At the DFT (r2SCAN) level, orthorhombic La$_{2}$FeIrSi$_{4}$ (Amm2) shows a 5d-projected electron count per Ir site in the occupied bands of 8.1, an E$_{F}$-referenced center of mass of the occupied Ir 5d partial DOS of -3.62 eV, a 3p-projected electron count per Si site in the occupied bands of 2.8 and an E$_{F}$-referenced center of mass of the occupied Si 3p partial DOS of -3.72 eV.

At the DFT (r2SCAN) level, monoclinic Li$_{3}$AgPu$_{2}$Se$_{6}$ (C2/m) shows a 4d-projected electron count per Ag site in the occupied bands of 9.9, an occupied Ag 4d band center relative to the valence band maximum of -3.22 eV, a 6d-projected electron count per Pu site in the occupied bands of 2.4, a 5f-projected electron count per Pu site in the occupied bands of 5.1, an occupied Pu 5f band center relative to the valence band maximum of -1.48 eV and a 4p-projected electron count per Se site in the occupied bands of 4.6.

According to DFT (r2SCAN), LaHfZn17 (R3m) has a 3d-projected electron count per Zn site in the occupied bands of 10 and an E$_{F}$-referenced center of mass of the occupied Zn 3d partial DOS of -7.88 eV.

According to r2SCAN+U, triclinic Co$_{2}$As$_{2}$O$_{5}$ (P$\bar{1}$) has a 2p-projected electron count per O site in the occupied bands of 5.1 and an occupied O 2p band center relative to the valence band maximum of -3.87 eV.

According to DFT (r2SCAN), CaMgPtGa (Amm2) has a 5d-projected electron count per Pt site in the occupied bands of 9.3, an E$_{F}$-referenced center of mass of the occupied Pt 5d partial DOS of -3.52 eV, a 4s-projected electron count per Ga site in the occupied bands of 1.5, an E$_{F}$-referenced center of mass of the occupied Ga 4s partial DOS of -6.24 eV, a 4p-projected electron count per Ga site in the occupied bands of 2.8 and an E$_{F}$-referenced center of mass of the occupied Ga 4p partial DOS of -2.58 eV.

At the DFT (r2SCAN) level, kuksite (Pb$_{3}$Zn$_{3}$(TeO$_{6}$)(PO$_{4}$)$_{2}$) shows a 6s-projected electron count per Pb site in the occupied bands of 1.9, an occupied Pb 6s band center relative to the valence band maximum of -4.87 eV, a 6p-projected electron count per Pb site in the occupied bands of 0.9, an occupied Pb 6p band center relative to the valence band maximum of -2.82 eV, a 3d-projected electron count per Zn site in the occupied bands of 9.9 and an occupied Zn 3d band center relative to the valence band maximum of -3.89 eV.

At the DFT (r2SCAN) level, tetragonal Hf$_{2}$Pd$_{2}$Cu$_{2}$InGa (P$\bar{4}$m2) shows a 5s-projected electron count per In site in the occupied bands of 1.1, an E$_{F}$-referenced center of mass of the occupied In 5s partial DOS of -6.67 eV, a 5p-projected electron count per In site in the occupied bands of 2.6, an E$_{F}$-referenced center of mass of the occupied In 5p partial DOS of -3.22 eV, a 4s-projected electron count per Ga site in the occupied bands of 1.1 and an E$_{F}$-referenced center of mass of the occupied Ga 4s partial DOS of -7.17 eV.

At the DFT (r2SCAN) level, LaCoAl2 (Cmcm) shows a 5d-projected electron count per La site in the occupied bands of 2.4, an E$_{F}$-referenced center of mass of the occupied La 5d partial DOS of -2.58 eV, a 4f-projected electron count per La site in the occupied bands of 0.2, an E$_{F}$-referenced center of mass of the occupied La 4f partial DOS of -1.58 eV, a 3d-projected electron count per Co site in the occupied bands of 8.0 and an E$_{F}$-referenced center of mass of the occupied Co 3d partial DOS of -1.74 eV.

At the DFT (r2SCAN) level, DyCu3S3 (R-3) shows a 5d-projected electron count per Dy site in the occupied bands of 2.1, a 3d-projected electron count per Cu site in the occupied bands of 9.7, an occupied Cu 3d band center relative to the valence band maximum of -2.37 eV, a 3p-projected electron count per S site in the occupied bands of 4.9 and an occupied S 3p band center relative to the valence band maximum of -4.37 eV.

According to r2SCAN+U+rVV10, monoclinic V$_{2}$I$_{3}$Br (C2/m) has a 3d-projected electron count per V site in the occupied bands of 3.7, an occupied V 3d band center relative to the valence band maximum of -0.84 eV, a 5p-projected electron count per I site in the occupied bands of 5.4, an occupied I 5p band center relative to the valence band maximum of -2.53 eV, a 4p-projected electron count per Br site in the occupied bands of 5.5 and an occupied Br 4p band center relative to the valence band maximum of -3.29 eV.

At the DFT (r2SCAN) level, NbW5Mo6 (Immm) shows a 4d-projected electron count per Nb site in the occupied bands of 4.2, an E$_{F}$-referenced center of mass of the occupied Nb 4d partial DOS of -2.70 eV, a 5d-projected electron count per W site in the occupied bands of 4.8, an E$_{F}$-referenced center of mass of the occupied W 5d partial DOS of -3.00 eV, a 4d-projected electron count per Mo site in the occupied bands of 5.2 and an E$_{F}$-referenced center of mass of the occupied Mo 4d partial DOS of -2.89 eV.

According to DFT (r2SCAN), rhombohedral CaLa$_{2}$HfO$_{6}$ (R3) has a 5d-projected electron count per La site in the occupied bands of 1.2, an occupied La 5d band center relative to the valence band maximum of -1.97 eV, a 4f-projected electron count per La site in the occupied bands of 0.2, an occupied La 4f band center relative to the valence band maximum of -1.08 eV, a 5d-projected electron count per Hf site in the occupied bands of 1.7 and an occupied Hf 5d band center relative to the valence band maximum of -2.39 eV.

According to r2SCAN+rVV10, monoclinic Ta$_{2}$SiTe$_{4}$ (P2$_{1}$/c) has a 5d-projected electron count per Ta site in the occupied bands of 4.2, an occupied Ta 5d band center relative to the valence band maximum of -2.90 eV, a 3p-projected electron count per Si site in the occupied bands of 2.7, a 5s-projected electron count per Te site in the occupied bands of 1.8, an occupied Te 5s band center relative to the valence band maximum of -11.75 eV and a 5p-projected electron count per Te site in the occupied bands of 4.1.

According to r2SCAN+rVV10, orthorhombic RaYCuSe$_{3}$ (Cmcm) has a 4d-projected electron count per Y site in the occupied bands of 1.9, a 3d-projected electron count per Cu site in the occupied bands of 9.8, an occupied Cu 3d band center relative to the valence band maximum of -1.78 eV, a 4p-projected electron count per Se site in the occupied bands of 5.0 and an occupied Se 4p band center relative to the valence band maximum of -2.70 eV.

At the DFT (r2SCAN) level, Lu2MoO6 (C2/c) shows a 2p-projected electron count per O site in the occupied bands of 4.8 and an occupied O 2p band center relative to the valence band maximum of -3.09 eV.

At the DFT (r2SCAN) level, cubic HfCu$_{4}$Sn (F$\bar{4}$3m) shows a 5p-projected electron count per Sn site in the occupied bands of 3.2 and an E$_{F}$-referenced center of mass of the occupied Sn 5p partial DOS of -4.30 eV.